Simulation summary

Formula & Space group & Theory & DOS(EF) (with SOC) [per eV per atom] \\
\hline
Fr6I2Br3 & C2/m & r2SCAN+rVV10 & 0.14 \\
Zr3SnS & Pnma & r²SCAN & 0.40 \\